Task: estimate the HSE result for AuPdSb [F-43m, #216].
Answer: softest optical mode frequency at q = 0 (negative if unstable) 90.33 1/cm

Q: What does r²SCAN give for In2Ga3P2As3 [Imm2, #44] (+1% biaxial strain parallel to (001))?
A: The softest optical mode frequency at q = 0 (negative if unstable) is 52.09 1/cm.

Task: estimate the GGA-PBEsol result for GeTe2 [P41212, #92].
Answer: softest optical mode frequency at q = 0 (negative if unstable) 27.59 1/cm

Q: What does GGA-PBEsol give for Ag6Ga [C2/m, #12]?
A: The softest optical mode frequency at q = 0 (negative if unstable) is 61.11 1/cm.

Q: What does PET-OMat-S (machine-learned potential) give for C15 TiCr2 (-0.5% strain applied along the [111] axis)?
A: The softest optical mode frequency at q = 0 (negative if unstable) is 230.0 1/cm.

Task: estimate the MACE-MPA-0 (machine-learned potential) result for LaZr3N4 [Cmmm].
Answer: softest optical mode frequency at q = 0 (negative if unstable) 96.40 1/cm

Q: What does GGA-PBEsol give for HfTi2PtAu2Al3 [Amm2, #38]?
A: The softest optical mode frequency at q = 0 (negative if unstable) is 85.87 1/cm.

Q: What does GGA-PBEsol give for Na2CuNbS4 [I-42m, #121]?
A: The softest optical mode frequency at q = 0 (negative if unstable) is 63.86 1/cm, the direction-averaged optical dielectric constant is 6.494 and the long-wavelength refractive index n∞ averaged over polarisation directions is 2.548.

Task: estimate the HSE result for LaTiNi2Zn [I-4m2, #119].
Answer: softest optical mode frequency at q = 0 (negative if unstable) 78.17 1/cm

Q: What does WC give for Ge2N2S [I4/mmm, #139]?
A: The softest optical mode frequency at q = 0 (negative if unstable) is -215.8 1/cm.

Q: What does GGA-PBEsol give for LaAg4Al2 [I4/mmm, #139]?
A: The softest optical mode frequency at q = 0 (negative if unstable) is 44.89 1/cm, the e-ph resistivity at 300 K (I ∥ ab) is 23.12 μΩ·cm, the ρc (phonon-limited, 300 K) is 17.79 μΩ·cm, the electron-phonon coupling parameter is 0.385 and the electron mean free path λ (300 K) is 7.811 nm.

Q: What does GGA-PBEsol give for MgAuPtAl [F-43m, #216]?
A: The softest optical mode frequency at q = 0 (negative if unstable) is 77.82 1/cm, the electron-phonon coupling parameter is 0.615 and the electron mean free path λ (300 K) is 12.19 nm.

Task: estimate the GGA-PBEsol result for Ba2Cu2Cd2S5 [C2/m, #12] (+2% strain along the [001] axis, no transverse cell relaxation).
Answer: softest optical mode frequency at q = 0 (negative if unstable) 34.02 1/cm

Q: What does GGA-PBEsol give for TaMo5 [Cmmm] (at 15 GPa)?
A: The softest optical mode frequency at q = 0 (negative if unstable) is 175.4 1/cm.

Q: What does PET-OMat-S (machine-learned potential) give for CoCuAl2 [Pmc21, #26]?
A: The softest optical mode frequency at q = 0 (negative if unstable) is 84.10 1/cm.

Task: estimate the GGA-PBEsol result for Sc2GaN3 [I4/mmm] (+2% biaxial strain in the (001) plane).
Answer: softest optical mode frequency at q = 0 (negative if unstable) -111.4 1/cm

Task: estimate the GGA-PBEsol result for SiC [Imm2].
Answer: softest optical mode frequency at q = 0 (negative if unstable) 243.6 1/cm, average lattice thermal conductivity at 300 K 203.3 W/m-K and κl,avg (300 K, no isotope scattering) 220.2 W/m-K
As measured, SiC (hexagonal (listed as wurtzite), P63mc) has a thermal conductivity of 4.9 W/(cm K), or 490 W/(m K).

Task: estimate the r2SCAN+rVV10 result for orthorhombic GeSe (-1% strain applied along the [010] axis).
Answer: softest optical mode frequency at q = 0 (negative if unstable) 32.41 1/cm

Task: estimate the GGA-PBEsol result for KCN [Pmmn, #59].
Answer: softest optical mode frequency at q = 0 (negative if unstable) 55.40 1/cm, direction-averaged optical dielectric constant 2.114 and long-wavelength refractive index n∞ averaged over polarisation directions 1.454
In the lab, KCN (Fm-3m) shows a refractive index of 1.41 (single crystal, at 589 nm, 298 K).

Q: What does GGA-PBEsol give for chalcopyrite AgInS2 [I-42d, #122] (-1% strain applied along the [100] axis)?
A: The softest optical mode frequency at q = 0 (negative if unstable) is 33.07 1/cm.

Task: estimate the MACE-MPA-0 (machine-learned potential) result for Nb6IrNi [Pm-3].
Answer: softest optical mode frequency at q = 0 (negative if unstable) 76.27 1/cm

Q: What does HSE give for Pt8B3C [P4/mmm]?
A: The softest optical mode frequency at q = 0 (negative if unstable) is -185.5 1/cm.

Task: estimate the GGA-PBEsol result for Mg2ZnS3 [Cc] (on the lattice of Mg2ZnSe3).
Answer: softest optical mode frequency at q = 0 (negative if unstable) 83.86 1/cm

Q: What does r2SCAN+D3(BJ) give for La3LuO6 [P3m1, #156]?
A: The softest optical mode frequency at q = 0 (negative if unstable) is 60.66 1/cm, the direction-averaged optical dielectric constant is 4.431, the long-wavelength refractive index n∞ averaged over polarisation directions is 2.105 and the Δn (ne − no) is -0.031.

Task: estimate the PET-OMat-S (machine-learned potential) result for Si5GeSn4 [I-4m2, #119] (at 4 GPa).
Answer: softest optical mode frequency at q = 0 (negative if unstable) 54.89 1/cm

Task: estimate the GGA-PBEsol result for BaCu2O2 [I41/amd, #141].
Answer: softest optical mode frequency at q = 0 (negative if unstable) 46.05 1/cm

Task: estimate the MACE-MPA-0+D3(BJ) (machine-learned potential) result for NaIrTe2 [P63/mmc, #194].
Answer: softest optical mode frequency at q = 0 (negative if unstable) 18.50 1/cm

Q: What does GGA-PBEsol give for HfCuNiAl [P63mc, #186]?
A: The softest optical mode frequency at q = 0 (negative if unstable) is 101.5 1/cm, the e-ph resistivity at 300 K (I ∥ ab) is 27.52 μΩ·cm, the ρc (phonon-limited, 300 K) is 56.88 μΩ·cm, the electron-phonon coupling parameter is 0.349 and the electron mean free path λ (300 K) is 5.064 nm.

Q: What does GGA-PBEsol give for Pb2SiGe2 [Cm, #8]?
A: The softest optical mode frequency at q = 0 (negative if unstable) is 10.27 1/cm.

Task: estimate the GGA-PBEsol result for TaNb3Mo3Al [R3, #146].
Answer: softest optical mode frequency at q = 0 (negative if unstable) 121.4 1/cm, e-ph resistivity at 300 K (I ∥ ab) 45.43 μΩ·cm, ρc (phonon-limited, 300 K) 43.91 μΩ·cm, electron-phonon coupling parameter 0.492 and electron mean free path λ (300 K) 3.767 nm

Task: estimate the GGA-PBEsol result for Cd4HgS3Te2 [R3m, #160] (shear strain of +4.5% between the [11-20] and [1-100] directions).
Answer: softest optical mode frequency at q = 0 (negative if unstable) 19.87 1/cm

Q: What does GGA-PBEsol give for BaCdOPo [P63mc, #186]?
A: The softest optical mode frequency at q = 0 (negative if unstable) is 29.29 1/cm.